| compound | symmetry | case | method | result |
|---|---|---|---|---|
| Ba3ZnIn2 | Cmmm | - | DFT-r2SCAN | DOS(EF) 0.78 per eV per atom |
| CoPdNi | C2/m | (100) face, 5.3 Å film | DFT-HSE06 | total magnetic moment per atom 1.19 Bohr magnetons per atom |
| tetragonal zirconium oxysulfide | - | - | DFT-r2SCAN | electron Fröhlich coupling constant 0.661; Eb (electron polaron) 38 meV; effective mass of the electron polaron 0.49 m_0; dimensionless Fröhlich hole–phonon coupling constant 0.781; hole polaron binding energy 45 meV; polaron-renormalized hole effective mass 0.69 m_0 |
| CeCu2Zn3 | P6/mmm | - | DFT-r2SCAN | imaginary dielectric function ε2 (interband only) at 0.5 eV 81; imaginary dielectric function ε2 (interband only) at 0.75 eV 58; imaginary dielectric function ε2 (interband only) at 1 eV 40; imaginary dielectric function ε2 (interband only) at 1.25 eV 31; imaginary dielectric function ε2 (interband only) at 1.5 eV 23; imaginary dielectric function ε2 (interband only) at 2 eV 15 |
| YInN | P3m1 | 2 + 2 superlattice | PET-OMat-S (machine-learned potential) | G_Hill 45.02 GPa; E_VRH 114.6 GPa; maximum zone-centre phonon frequency ω_max of the modelled cell 407.5 cm⁻¹; VRH Poisson's ratio 0.273; polycrystalline longitudinal sound velocity 4.708 km s⁻¹; vt (polycrystal) 2.633 km s⁻¹ |
| BaAu3Sn | P4/nmm | - | DFT-r2SCAN | imaginary dielectric function ε2 (interband only) at 3 eV 8.4; imaginary dielectric function ε2 (interband only) at 5 eV 5.4 |
| Co2(CO3)(OH)2 | P21/c | - | r²SCAN+U | modulus of elasticity in shear 39 GPa; elastic modulus (E) 102 GPa |
| Eu3Nd4Hg3 | P63mc | - | PBE+U | unit cell dimension a 10.88 Å; cell parameter along the c axis 6.710 Å |
| MnGaSe3 | C2/m | - | r²SCAN+rVV10 shifted to the HSE06 gap | calculated absorption onset relative to the band gap 0.19 eV; threshold energy for direct absorption of 10 per micrometer 0.76 eV; direct-transition absorption coefficient α(589 nm) 23 per μm; maximum theoretical PV efficiency for a 0.5-micrometer-thick absorber (direct absorption only) 12.2 % |
| C3H9ClGe | P21/m | at 4 GPa | r²SCAN+D3(BJ) | V/N 8.5 Å3/atom |
| Ba2TiGeO6 | Fm-3m | - | DFT-r2SCAN | min. optical phonon freq. at Γ (imag. as negative) 145.1 cm⁻¹ |
| HfP2S6 | R3 | - | HSE06+D3 | total magnetic moment per atom 0.00 Bohr magnetons per atom |
| K2NpPuN4 | P2/m | - | DFT-r2SCAN | energy above the convex hull 0.0 meV atom⁻¹; atomisation energy per atom 4.60 eV atom⁻¹; crystal density 7.52 g/cm3 |
| KCuHfSeS2 | Cmcm | - | DFT-r2SCAN | a-axis electron effective mass 0.27 m_0; electron effective mass along the c axis 3.9 m_0; effective mass of electrons along the crystallographic b axis 15 m_0 |
| BaCaGa2Si2 | P63/mmc | - | DFT-r2SCAN | CIELAB lightness 70; redness (a*) -2; b* value -3; CIELAB chroma C* 3 |
| CdZn2Te3 | Cc | (33-1) face, terminated by CdZn2Te3 over CdZn2Te3, from the bulk band edges | r²SCAN+rVV10 | surface ionization energy 5.42 eV |